DFT results

1. CsBa₂SnS₄Cl (space group #140), at 300 K: r2SCAN+rVV10 κ_ph ∥ a 0.99 W/m·K, b-direction phonon thermal conductivity k_ph 0.99 W/m·K, κ_ph ∥ c 1.5 W/m·K
2. Li₃Pd₃Zn₂ (space group #160): r2SCAN volume-normalized absorption cross section of a small nanosphere in water (400–700 nm) 26 μm²/μm³, volume-normalized absorption cross section of a small nanosphere in water (700–1350 nm) 3.9 μm²/μm³
3. TaGeW₂Si₂ (space group #38), at 5 GPa: PBEsol volume per atom 14.5 Å3/atom
4. Y₂Co₅Ni₅ (space group #47): r2SCAN ⟨q_Bader⟩(Y) 1.71 e, ⟨q_Bader⟩(Co) -0.21 e, ⟨q_Bader⟩(Ni) -0.48 e
5. CaV(PO₄)₂ (space group #12): r2SCAN+U E_f -2.77 eV/atom
6. Zr₆CuGa₂ (space group #189): r2SCAN abs(C_Q) for Ga 39.3 MHz, highest Ga NQR frequency 19.7 MHz
7. La₂Cu₂AsO₂Se (space group #99): r2SCAN unscreened Drude plasma frequency ħω_p 2.45 eV, unscreened plasma energy (minimum over polarisation directions) 0.36 eV, lowest plasmon energy ħω_pl 14.27 eV, solar-weighted absorptance of an optically thick sample 71 %, T_lum (film thickness 10 nm) 78 %, hyperbolic spectral bandwidth Δ(ħω) 0.83 eV
8. TiFeNi₆ (space group #123): r2SCAN interband contribution to ε_2 at 3 eV 20, interband contribution to ε_2 at 5 eV 6.9